First-principles data

Cs2CuCrS4 in #15 by r2SCAN+rVV10 -> energy separation to the next valence band of the same spin 0.06 eV
PbFePuO5 in #15 by r2SCAN+U shifted to the HSE06 gap -> real part of the refractive index for E ∥ b at 589 nm 2.30, real part of the refractive index at 589 nm with the electric field 29° off the a axis 2.32, refractive index (589 nm, 53° from c) 2.37
Rb2In2As2O7 in #164 by DFT (r2SCAN) -> computed E_g 3.43 eV
KTaCl6 (potassium hexachlorotantalate(V)) in #15 by r2SCAN+rVV10 -> heat of formation -1.86 eV/atom